Calculated properties

Task: estimate the r²SCAN+rVV10 result for La8GeAs5 in I-4.
Answer: net magnetic moment μ 0.00 Bohr magnetons per atom

Task: estimate the r²SCAN result for triclinic Mg₄Ga₂Sn₃ in P1̄, no. 2.
Answer: Ga 4s contribution to N(EF) in states per eV per Ga atom 0.11, Ga 4p contribution to N(EF) in states per eV per Ga atom 0.42, Sn 5s contribution to N(EF) in states per eV per Sn atom 0.068 and Sn 5p contribution to N(EF) in states per eV per Sn atom 0.40

Task: estimate the r²SCAN+rVV10 result for RbP2Po in P21/m.
Answer: ΔEf -0.47 eV/atom

Q: What does r²SCAN give for rhombohedral Cd₄Pb₃S₆Se in R3m, no. 160 (on the lattice of Cd4Hg3S6Se)?
A: The orientationally averaged effective hole mass (harmonic average) is 1.262 mₑ.